Calculated properties

DFT (r2SCAN) gives orthorhombic In$_{6}$YCa$_{5}$ in Immm a plasma frequency of 4.93 eV, a rms Fermi velocity of 7.62 ×10⁵ m/s, a resistivity times mean free path of 16.1 ×10⁻¹⁶ Ω m², a lowest plasma frequency of 4.66 eV, a highest plasma frequency of 5.19 eV and a resistivity times mean free path along best axis of 14.8 ×10⁻¹⁶ Ω m².

DFT (PBEsol) gives tetragonal CoLaSb$_{2}$ in P4/nmm a lowest optical phonon at the zone centre (negative if imaginary) of 62.98 cm⁻¹.